compound; space group; theory; result
La2OsFeSi4; Amm2; AM05; density of states within about 0.2 eV of the Fermi level 0.596 states/eV per atom
BaMgZnV2O8; Iba2; HSE06 hybrid DFT; computed band gap 4.80 eV
C12H10CdN2O8; P2/c; r²SCAN+rVV10; "energy above hull 294 meV/atom; cohesive energy 4.99 eV/atom; density 2.20 g/cm³"
B2 ruthenium monosilicide; -; HSE06+SOC; "undoped conductivity over relaxation time (300 K) 740 ×10¹⁸ per Ω m s; undoped conductivity over relaxation time (600 K) 730 ×10¹⁸ per Ω m s; undoped conductivity over relaxation time (900 K) 730 ×10¹⁸ per Ω m s"
ordered LaNi2Ga0.5Al0.5; P-3m1; r2SCAN meta-GGA; resistivity times mean free path along worst axis 17.9 ×10⁻¹⁶ Ω m²
Al2SeSTe; Cc; r2SCAN meta-GGA; formation energy -0.96 eV/atom
CaMgAuZn; F-43m; r2SCAN meta-GGA; "mean Bader charge (Ca) 1.34 e; mean Bader charge (Mg) 1.48 e; mean Bader charge (Au) -1.92 e; mean Bader charge (Zn) -0.91 e"
RuCuZn2; Fm-3m; HSE06 hybrid DFT; bulk modulus 157 GPa